| Crystal | Space group | Method | Atomic volume [Å^3/atom] |
|---|---|---|---|
| InAsSe3S | P1 | r2SCAN+rVV10 | 27.8 |